{"formula": "Ga6P5Sb", "sg": "P3m1", "xc": "GFN1-xTB (tight binding)", "cell volume (Z = 1) [Å³]": 282.0}